First-principles data

With r2SCAN+rVV10, we obtain for Ba3SrBi2S [Immm] an E above hull of 79 meV per atom, a cohesion energy of 3.87 eV atom⁻¹, a ρ$_{calc}$ of 5.36 g/cm^3 and a ΔH$_f$ (incl. SOC) of -1.458 eV atom⁻¹.